DFT results

According to PET-MAD-S 1.6+D3(BJ) (machine-learned potential), HfZrS4 in P-4m2 has a unit-cell volume (6 atoms) of 123.4 Å³ and a volume per atom of 20.57 Å³.

At the DFT-HSE06 level, AuSi4As2 in C2/m, #12 shows a unit-cell volume of 267.1 Å³ and a number of atoms in the cell of 14.

At the DFT-r2SCAN level, Hf2CuAs in P21/m shows a unit cell volume (Z = 2) of 139.0 Å³.

At the PBE+D3(BJ) level, laitakarite (Bi4Se3) shows a unit cell volume (hexagonal axes, 21 atoms) of 625.8 Å³.

At the PET-OMat-S (machine-learned potential) level, Sc2Co in I4/mcm, #140 shows a unit-cell volume of 224.6 Å³ and a number of atoms in the cell of 12.

According to DFT-PBEsol, Na5LiS6 in Amm2, #38 has a cell volume V of 504.8 Å³ and a number of formula units Z of 2.

At the DFT-r2SCAN level, IrPt in P4/nmm, #129 shows a conventional cell volume (4 atoms) of 59.08 Å³.

According to DFT-r2SCAN, Y4Th3RuGe2Si10 in Pm has a volume of the conventional unit cell (Z = 1) of 408.4 Å³.

At the DFT-PBEsol level, YZrSe3 in P21/m, #11 shows a unit cell volume (Z = 2) of 232.6 Å³.

According to DFT-r2SCAN, Hf3Fe6H8 in I41/a, #88 has a unit cell volume of 622.9 Å³ and a number of formula units Z of 4.

At the DFT-PBEsol level, Ga7AlAs2Sb6 in R3m, #160 shows a cell volume V (hexagonal axes) of 1306 Å³, a number of formula units Z of 3 and a volume per atom of 27.20 Å³.

At the PBEsol+D3(BJ) level, CaMgO2 in P4/nmm shows a cell volume (Z = 2) of 99.25 Å³ and a volume per atom of 12.41 Å³.